DFT results

Calculations on In2SnSe (space group I-42d) with PET-OMat-S+D3(BJ) (machine-learned potential) yield a unit cell volume (Z = 4) of 530.3 Å³ and a volume per atom of 33.15 Å³.

With r2SCAN, we obtain for Cu3Au5 (space group P4/mmm) a unit cell volume (8 atoms) of 122.5 Å³ and a volume per atom of 15.31 Å³.